According to DFT (r2SCAN), Ba₃Sr₆Ir (Cmcm) has a barium 5p occupation number per atom of 6.0, a centre of gravity of the occupied Ba 5p states with respect to the Fermi energy of -14.58 eV, an iridium 5d occupation number per atom of 8.9 and a centre of gravity of the occupied Ir 5d states with respect to the Fermi energy of -1.82 eV.